| formula | symmetry | system | measured | functional | remark | result |
|---|---|---|---|---|---|---|
| CaSiF6 | Fm-3m | free holes | - | HSE06 + spin-orbit coupling | The holes are so heavy that they may hop rather than move in bands, which the calculation assumes | Seebeck coefficient at 300 K and a carrier concentration of 1e+18 cm⁻³ 843 μV/K; Seebeck coefficient at 300 K and a carrier concentration of 1e+19 cm⁻³ 645 μV/K; Seebeck coefficient at 300 K and a carrier concentration of 1e+20 cm⁻³ 446 μV/K; Seebeck coefficient at 300 K and a carrier concentration of 1e+21 cm⁻³ 248 μV/K |
| rock salt KI | - | on the r2SCAN+rVV10 structure | refractive index = 1.6313 (cubic, at 1770 nm) | r2SCAN with spin-orbit coupling, by independent particles and with the shift to HSE06's gap, at long wavelengths | - | optical index n 1.72; linear birefringence 0.000 |